Simulation summary

| Compound | Symmetry | Method | Result |
|---|---|---|---|
| V<sub>4</sub>W<sub>3</sub>MoO<sub>22</sub> | No. 1 | r2SCAN+rVV10 | cell volume (30 atoms) 381.0 Å³ |
| Zn<sub>4</sub>S<sub>3</sub>O | No. 215 | LDA | cell volume (8 atoms) 134.7 Å³; volume per atom 16.84 Å³ |
| dinickel silicide | No. 59 | r²SCAN | cell volume 64.68 Å³; number of atoms in the cell 6 |
| sodium gallate | No. 166 | r²SCAN | cell volume (hexagonal axes) 147.4 Å³; number of atoms in the cell 12 |
| Co<sub>3</sub>TeO<sub>8</sub> | No. 166 | r2SCAN+U | cell volume (hexagonal axes, 36 atoms) 398.2 Å³ |
| LiBe<sub>2</sub>PCl<sub>2</sub> | No. 164 | r2SCAN+rVV10 | cell volume 93.48 Å³; number of atoms in the cell 6; volume per atom 15.58 Å³ |
| Ag<sub>2</sub>CdO<sub>4</sub> | No. 141 | r2SCANh | cell volume (Z = 4) 401.0 Å³; volume per atom 14.32 Å³ |
| Ba<sub>2</sub>Bi<sub>2</sub>LiAgS<sub>2</sub>Se<sub>4</sub> | No. 38 | PET-OMAD-S+D3(BJ) (machine-learned potential) | cell volume (Z = 2) 585.3 Å³; volume per atom 24.39 Å³ |
| calcium dialuminate | No. 15 | HSE | cell volume 597.2 Å³; number of formula units Z 4 |
| CaZnSi | No. 109 | LDA | cell volume (12 atoms) 239.2 Å³ |
| BaSr<sub>2</sub>CaS<sub>4</sub> | No. 10 | AM05 | cell volume (8 atoms) 218.7 Å³ |
| Rh2O3(II)-type indium oxide | - | PET-OMat-S (machine-learned potential) | cell volume 257.1 Å³; number of formula units Z 4 |
| Ge<sub>3</sub>SiO<sub>8</sub> | No. 71 | r2SCAN+rVV10 | cell volume 212.7 Å³; number of formula units Z 2 |
| CsCl-type yttrium antimonide | No. 221 | vdW-DF-cx | cell volume 53.75 Å³; number of formula units Z 1; volume per atom 26.88 Å³ |
| L10 PtZn | - | GGA-PBE | cell volume 29.24 Å³; number of atoms in the cell 2; volume per atom 14.62 Å³ |
| BaI<sub>6</sub> | No. 124 | GGA-PBE | cell volume (14 atoms) 907.3 Å³ |